Sr2ScTiO6 (No. 225) by DFT-PBEsol → unit-cell volume (Z = 4) 505.9 Å³, volume per atom 12.65 Å³
CdCo3O4 (No. 221) by revPBE (remark: not the ground state) → unit-cell volume 87.67 Å³, number of atoms in the cell 8
CdZn3S4 (No. 215) by DFT-PBE → unit-cell volume 172.8 Å³, number of formula units Z 1, volume per atom 21.60 Å³
Cd2Hg2Se3Te (P3m1) by Stillinger-Weber (force field) → unit-cell volume 234.9 Å³, number of atoms in the cell 8
Cs2HgCdF6 (No. 225) by DFT-r2SCAN → unit-cell volume 744.0 Å³, number of formula units Z 4
Ca8As5Br (No. 82) by DFT-r2SCAN → unit-cell volume (Z = 2) 721.8 Å³, volume per atom 25.78 Å³
Hf2Nb3C5 (No. 166) by MACE-MPA-0 (machine-learned potential) → unit-cell volume (hexagonal axes) 354.1 Å³, number of atoms in the cell 30, volume per atom 11.80 Å³
Er2Mn3Al (No. 166) by DFT-r2SCAN → unit-cell volume (hexagonal axes, Z = 3) 352.1 Å³